{"compound": "intermetallic Sc2Hf2Zr(0001) slab", "space_group": "R-3m", "system": "13.0 Å film", "method": "PBEsol", "calculated VBM–CBM gap [eV]": 0.00}
{"compound": "SnBi2Te (tin bismuth telluride)", "space_group": "P4/nmm", "method": "r²SCAN+rVV10", "E_f [eV atom⁻¹]": -0.10}